First-principles data

Compound & Space group & Method & Remark & Result \\
\hline
tetragonal ordered Mg₀.₂₅Cd₀.₇₅Te & I4̄2m, tetragonal & HSE06+SOC & - & undoped conductivity over relaxation time (900 K) 9.3e-05 ×10¹⁸ per Ω m s \\
monoclinic As2 Ga2 Sr1 & P2/m, monoclinic & r2SCAN+SOC & The undoped crystal's own electrons and holes change the coefficient by 10 μV/K or more up to 10¹⁹ per cm³ at 900 K, and the second set's often at heavier doping and lower temperature too. Those values hang on the gap, and on giving electrons and holes the same relaxation time. r2SCAN usually makes a gap too narrow. HSE06 gives these bands a gap of 0.83 eV & undoped conductivity over relaxation time (300 K) 1.2e-05 ×10¹⁸ per Ω m s; undoped conductivity over relaxation time (600 K) 0.0098 ×10¹⁸ per Ω m s; undoped conductivity over relaxation time (900 K) 0.12 ×10¹⁸ per Ω m s \\